DFT results

compound  space group  theory  result
Al4ZnAs4Se  R3m  r2SCAN  occupied As 4p band centre relative to the VBM -2.51 eV; Se 4p PDOS per atom integrated over occupied states 5.0; occupied Se 4p band centre relative to the VBM -3.19 eV
Ca2AgAu4Zn3  P-4m2  r2SCAN  Vzz(Ca) 1.39 ×10²¹ V/m²; ηQ(Ca) 0.20; Ca NQCC (absolute value) 1.37 MHz; frequency of the uppermost Ca NQR line 0.292 MHz; Vzz(Ag) -0.49 ×10²¹ V/m²; ηQ(Ag) 0.00
Mo2ZnBa3O9  C2  r2SCAN+U  bulk modulus B 139 GPa
CuCs2BrCl6  I4/mmm  r2SCAN+rVV10  ΔE_hull 0.0 meV per atom; atomisation energy per atom 2.81 eV/atom; ρ 3.52 g/cm^3
CuMgO2  I41/amd  r2SCAN+U  net magnetic moment μ 0.00 Bohr magnetons per atom
Ag7CsS4  P4/n  r2SCAN  ΔE_hull 6 meV per atom; atomisation energy per atom 3.04 eV/atom; ρ 6.35 g/cm^3
Ca3Te2  R-3m  r2SCAN+rVV10  resistivity–mean free path product along the worst axis 699 ×10⁻¹⁶ Ω m²
Sr3Si2B6O16  P-1  r2SCAN  n-type DOS effective mass 0.54 m₀; NC (300 K) 9.8e+18 cm^-3; gap to the next-higher conduction band 0.42 eV; mh* 8.8 m₀; hole DOS effective mass 11 m₀; effective density of states in the valence band at 300 K 9.5e+20 cm^-3